{"formula": "AgAu2TaTe4", "sg": "No. 112", "case": "interstitial hydrogen atom", "xc": "the study of a defect (r2SCAN+rVV10, against HSE06's band edges)", "defect formation energy at mid-gap under the most favorable growth conditions [eV]": 1.25}
{"formula": "Zr3O3N2", "sg": "Cmcm", "case": "interstitial N", "xc": "the study of a defect (r2SCAN, against HSE06's band edges)", "defect formation energy at mid-gap under the most favorable growth conditions [eV]": 3.30, "interstitial formation energy at mid-gap (elemental reference) [eV]": 2.27}
{"formula": "γ-InSe", "case": "interstitial hydrogen atom", "xc": "the study of a defect (r2SCAN+rVV10, against HSE06's band edges)", "defect formation energy at mid-gap under the most favorable growth conditions [eV]": 1.79}
{"formula": "thortveitite-type In2Si2O7", "case": "interstitial lithium atom", "xc": "the study of a defect (r2SCAN, against HSE06's band edges, with one trapped carrier's self-interaction removed)", "defect formation energy at mid-gap under the most favorable growth conditions [eV]": -0.16, "interstitial formation energy at mid-gap (elemental reference) [eV]": -2.26}
{"formula": "SnS2", "sg": "No. 227", "case": "interstitial nickel atom", "xc": "the study of a defect (r2SCAN, against HSE06's band edges)", "defect formation energy at mid-gap under the most favorable growth conditions [eV]": -0.36, "interstitial formation energy at mid-gap (elemental reference) [eV]": -0.86}
{"formula": "CuAu-ordered In0.5Al0.5As", "case": "zinc dopant on an indium site", "xc": "the study of a defect (r2SCAN+rVV10, against HSE06's band edges)", "defect formation energy at mid-gap under the most favorable growth conditions [eV]": -0.03}
{"formula": "In7Te10", "sg": "R32", "case": "interstitial Mg", "xc": "the study of a defect (r2SCAN+rVV10, against HSE06's band edges)", "defect formation energy at mid-gap under the most favorable growth conditions [eV]": 0.46, "interstitial formation energy at mid-gap (elemental reference) [eV]": -1.32}
{"formula": "CaGeO3", "sg": "No. 148", "case": "interstitial chlorine atom", "xc": "the study of a defect (r2SCAN, against HSE06's band edges)", "defect formation energy at mid-gap under the most favorable growth conditions [eV]": 4.96, "Cl_i formation energy (EF at midgap, elemental Cl reference) [eV]": 3.76}
{"formula": "Li3PaS4", "sg": "P2/c", "case": "Sc on Pa's site", "xc": "the study of a defect (r2SCAN, against HSE06's band edges, with one trapped carrier's self-interaction removed)", "defect formation energy at mid-gap under the most favorable growth conditions [eV]": 0.77}